Simulation summary

Compound & Space group & Case & Theory & Sommerfeld parameter γ [mJ/(mol K²)] \\
\hline
Hf2FeZn3 & R-3m & - & PBEsol+DMFT & 18.510 \\
tantalum nickel silicide (TaNiSi) & F-43m, #216 & - & PBEsol+DMFT & 5.307 \\
AuPd & I41/amd & - & PBEsol+DMFT & 1.496 \\
RhPt4 & R-3m & (0001) surface, 11.2 Å film & PBEsol+DMFT & 26.870 \\
tungsten vanadium sulfide (WVS4) & Cm, #8 & isolated sheet, number of layers: 1 & PBEsol+DMFT & 7.764 \\
cobalt iridium germanide (CoIrGe2) & P2_1, #4 & - & PBEsol+DMFT & 1.896 \\
lanthanum iron silicide (LaFe2Si) & R-3m, #166 & (11-20) surface plane, t_film = 4.0 Å & PBEsol+DMFT & 136.04 \\
magnesium tungsten manganese boride (MgWMn2B4) & Pmmm, #47 & with the lattice vectors of MgCrMn2B4 & PBEsol+DMFT & 14.072 \\